First-principles data

Crystal  Space group  System  Functional  Remark  Result
LaPdAgAu  R3m  -  r2SCAN  -  reflectance (450 nm) 47 %; reflectance (550 nm) 49 %; reflectance (633 nm) 52 %; reflectance (650 nm) 54 %
CsRbBeI4  P21/m  -  r²SCAN+rVV10  -  energy above hull 0.0 meV/atom; cohesive energy 2.95 eV/atom; density 4.24 g/cm³; formation energy with spin-orbit coupling -1.314 eV/atom
Ba2HoCu3O6  P4/mmm  -  r²SCAN+U  -  nearest neighbours (Cu–O) 1.81 Å; nearest neighbours (Ho–O) 2.39 Å; nearest neighbours (Ba–O) 2.77 Å
Nb2PdSe2S4  C2/m  -  r²SCAN+rVV10  -  mean phonon frequency (Pd) 146 cm-1; mean phonon frequency (Nb) 204 cm-1; mean phonon frequency (Se) 162 cm-1; mean phonon frequency (S) 276 cm-1
Ca2ZnIn2  C2/m  -  r2SCAN  -  unscreened plasma energy of free electrons 3.79 eV; least unscreened plasma energy over polarisations 3.02 eV; lowest plasmon 11.22 eV; plasmonic quality −ε1/ε2 at 633 nm 0.41; sunlight absorbed by an opaque piece 40 %; daylight through a 10 nm film 29 %
MoMnGaC  P-6m2  -  r2SCAN  metallic, and in good metals electrons carry most of the heat  bulk over shear modulus 1.50; longitudinal sound speed 5.99 km/s; transverse sound speed 3.56 km/s; mean sound speed 3.94 km/s; Debye temperature 507 K; minimum lattice thermal conductivity 1.4 W/(m K)
Sc2TaMn5B2  P4/mbm  -  r2SCAN  -  volume 13.0 Å³/atom
BaSr3Zn  Pm-3m  -  r2SCAN  -  spin polarisation at Fermi level -73 %
Sr2CN2H2  P-3m1  -  HSE06  -  formation energy -0.77 eV/atom
SiSSe  C2/m  -3% biaxial strain parallel to (001)  rVV10  -  lowest optical phonon at the zone centre (negative if imaginary) 65.46 cm⁻¹
PrRu2Al10  Cmcm  -  r2SCAN  -  mean Bader charge (Pr) 1.34 e; mean Bader charge (Ru) -5.02 e; mean Bader charge (Al) 0.87 e
Al5P2AsN2  I-4m2  at 3 GPa  r2SCAN  -  calculated smallest direct gap 2.114 eV
AlTaO4  Pbcn  missing oxygen atom, Wyckoff position 8d at (0.23, 0.19, 0.08)  r²SCAN with HSE06 band edges  further charges may be stable  zero phonon line (hole capture at charge +1) 3.78 eV; relaxation energy (hole capture at charge +1) 1.16 eV; mean phonon energy (hole capture at charge +1) 63 meV; lower bound on the Huang Rhys factor (hole capture at charge +1) 18.5; classical barrier to nonradiative capture (hole capture at charge +1) 1.46 eV; emission peak if radiative (hole capture at charge +1) 2.61 eV
SrMg3GeN4  I41/a  -  r2SCAN  -  energy above hull 0.0 meV/atom; cohesive energy 4.23 eV/atom; density 4.09 g/cm³
KMg4P3  P4/mmm  -  HSE06  -  calculated smallest direct gap 2.137 eV
K3USb3Se8  R-3m  -  r²SCAN+rVV10  -  magnetic moment 0.00 μB/atom